Calculated properties

According to DFT-HSE06, monoclinic NiMnSrSi$_{2}$ (C2) has a density of states within about 0.4 eV of the Fermi level of 0.383 states/eV per atom, a spin polarisation near the Fermi level of 9.35 % and a largest spin moment on one atom of 3.564 μB.
According to r²SCAN+rVV10, Ti$_\text{Hf}$ (10-fold site) in tetragonal Hf$_{3}$Te$_{2}$ (I4/mmm) (Ti doping level: 6.67%) has a density of states within about 0.4 eV of the Fermi level of 0.556 states/eV per atom.
According to HSE12s, hexagonal Pd$_{3}$Mn (P6$_{3}$/mmc) has a density of states within about 0.4 eV of the Fermi level of 0.465 states/eV per atom, a spin polarisation near the Fermi level of -51.52 % and a largest spin moment on one atom of 4.580 μB. Measurements on Pd3Mn (tetragonal, I4/mmm) find an ordered moment of 4.1 μB (for Mn, 77 K).
At the AM05 level, orthorhombic PtNiCoFe (Pmmm) shows a density of states within about 0.4 eV of the Fermi level of 0.880 states/eV per atom, a spin polarisation near the Fermi level of -36.32 % and a largest spin moment on one atom of 2.884 μB.
At the optB88-vdW level, HfScIr2 (P42/mmc) (remark: doubtful: the cells may differ in a second way, such as a distortion that only some of them made, so their differences needn't come from the stated change) shows a density of states within about 0.4 eV of the Fermi level of 0.698 states/eV per atom.
At the WC level, orthorhombic ordered Sr$_{0.5}$Ca$_{0.5}$Cu$_{2}$O$_{3}$ (Pmm2) shows a density of states within about 0.4 eV of the Fermi level of 0.299 states/eV per atom.
According to HISS, Cd$_\text{Mo}$ (10-fold site) in monoclinic Al$_{4}$Mo (Cm) (substitution level 1/6) has a density of states within about 0.4 eV of the Fermi level of 0.201 states/eV per atom.
According to DFT (LDA), B11 AuTi (P4/nmm) has a density of states within about 0.4 eV of the Fermi level of 0.615 states/eV per atom.
At the AM05 level, orthorhombic AlIn$_{5}$P$_{3}$Sb$_{3}$ (Amm2) shows a density of states within about 0.4 eV of the Fermi level of 0.361 states/eV per atom.
At the DFT-PBEsol level, monoclinic YLaCa$_{4}$N$_{4}$ (P2/m) shows a density of states within about 0.4 eV of the Fermi level of 0.198 states/eV per atom, a shear modulus (Hill average) of 18.88 GPa, a Young's modulus (Hill average) of 50.53 GPa, a highest zone-centre vibration of the computed cell of 518.1 cm⁻¹, an energy of mixing from Ca2LaN2 and Ca2YN2 in the R-3m structure of 15.04 meV/atom and a Poisson's ratio (Hill average) of 0.338.
According to DFT-PBEsol, monoclinic PdAgCo$_{8}$ (C2/m) has a density of states within about 0.4 eV of the Fermi level of 1.049 states/eV per atom, a spin polarisation near the Fermi level of -66.85 %, a shear modulus (Hill average) of 89.94 GPa, a Young's modulus (Hill average) of 235.8 GPa, a highest zone-centre vibration of the computed cell of 295.4 cm⁻¹ and a largest spin moment on one atom of 1.741 μB.
According to DFT-r2SCAN, Mn5B3 (I4/mcm) has a density of states within about 0.4 eV of the Fermi level of 0.435 states/eV per atom, a spin polarisation near the Fermi level of 33.29 %, a shear modulus (Hill average) of 167.2 GPa, a Young's modulus (Hill average) of 389.6 GPa, an elastic constant C11 of 435.7 GPa and an elastic constant C12 of 44.05 GPa.
According to rev-vdW-DF2, tetragonal AuNiCr$_{2}$ (P4/mmm) (+2.4% uniaxial deformation along [110], cell otherwise fixed) has a density of states within about 0.4 eV of the Fermi level of 1.106 states/eV per atom and a largest spin moment on one atom of 2.224 μB.
According to DFT-HSE06, Cd$_\text{Ca}$ in tetragonal RhCaGe$_{3}$ (I4mm) (substitution level 1/5) has a density of states within about 0.4 eV of the Fermi level of 0.307 states/eV per atom.
According to DFT (LDA), trigonal MoNbS$_{4}$ (P$\bar{3}$m1) (with the lattice vectors of NbMoSe$_{4}$) has a density of states within about 0.4 eV of the Fermi level of 0.391 states/eV per atom.
At the DFT-HSE06 level, orthorhombic Ni$_{2}$CuPt$_{6}$WMo$_{2}$ (Cmmm) shows a density of states within about 0.4 eV of the Fermi level of 0.701 states/eV per atom and an energy of mixing from Mo2WPt6Cu3 and Mo2WPt6Ni3 in the Cmmm structure of 3.013 meV/atom.
According to DFT-PBEsol, Ru$_\text{Rh}$ in tetragonal Al$_{4}$IrRh (P4/mmm) (substitution level 1/4) has a density of states within about 0.4 eV of the Fermi level of 0.339 states/eV per atom.
According to WC, hexagonal Ti$_{4}$C$_{3}$Bi (P6$_{3}$/mmc) has a density of states within about 0.4 eV of the Fermi level of 0.476 states/eV per atom.
According to SCAN+rVV10, tetragonal Rh$_{4}$CaAs$_{3}$ (P4/mmm) has a density of states within about 0.4 eV of the Fermi level of 0.425 states/eV per atom.
According to DFT-HSE06, Zr10CrW (P-1) (-1.6% biaxial strain in the (001) plane) has a density of states within about 0.4 eV of the Fermi level of 0.977 states/eV per atom.
At the DFT-r2SCAN level, trigonal Ni$_{2}$BiF$_{9}$ (P321) (remark: doubtful) shows a density of states within about 0.4 eV of the Fermi level of 0.191 states/eV per atom.
At the MS0 level, neutral Ag$_\text{Au}$ (site 7 of 7) in orthorhombic Ag$_{3}$Au$_{13}$ (Amm2) (32-atom supercell) shows a density of states within about 0.4 eV of the Fermi level of 0.287 states/eV per atom.
At the r²SCAN+rVV10 level, tetragonal Cu$_{2}$Ni$_{2}$MoNb$_{3}$ (P4mm) shows a density of states within about 0.4 eV of the Fermi level of 0.900 states/eV per atom.
According to r²SCAN+rVV10, a neutral V-on-Ta antisite (next to 3 Ta, 1 Ti and 12 V) in TiTa3V8 (P3m1) (36-atom cell) has a density of states within about 0.4 eV of the Fermi level of 1.221 states/eV per atom.